First-principles data

1. TiTaMo₄ (Cmmm, no. 65): r2SCAN meta-GGA absorption of a small sphere in water (400 to 700 nm) 9.8 μm²/μm³, absorption of a small sphere in water (700 to 1350 nm) 3.8 μm²/μm³
2. Sc₂GaGe₂ (Immm, no. 71): r2SCAN meta-GGA absorption of a small sphere in water (400 to 700 nm) 13 μm²/μm³, absorption of a small sphere in water (700 to 1350 nm) 4.7 μm²/μm³
3. W3PdB3 (Cmcm): r2SCAN meta-GGA absorption of a small sphere in water (400 to 700 nm) 11 μm²/μm³, absorption of a small sphere in water (700 to 1350 nm) 4.0 μm²/μm³
4. YZn₂Si₂ (I4/mmm, no. 139): r2SCAN meta-GGA absorption of a small sphere in water (400 to 700 nm) 15 μm²/μm³, absorption of a small sphere in water (700 to 1350 nm) 4.2 μm²/μm³
5. MgHfPt₄Zn₂ (P4/mmm, no. 123): r2SCAN meta-GGA absorption of a small sphere in water (400 to 700 nm) 18 μm²/μm³, absorption of a small sphere in water (700 to 1350 nm) 5.5 μm²/μm³
6. EuSn3 (Pm-3m): r2SCAN meta-GGA absorption of a small sphere in water (400 to 700 nm) 10 μm²/μm³, absorption of a small sphere in water (700 to 1350 nm) 2.2 μm²/μm³
7. Hg3Tl4S2 (C2/m): r²SCAN+rVV10 absorption of a small sphere in water (400 to 700 nm) 9.1 μm²/μm³, absorption of a small sphere in water (700 to 1350 nm) 2.3 μm²/μm³
8. Ca6PdPt2 (Immm): r2SCAN meta-GGA absorption of a small sphere in water (400 to 700 nm) 44 μm²/μm³, absorption of a small sphere in water (700 to 1350 nm) 4.6 μm²/μm³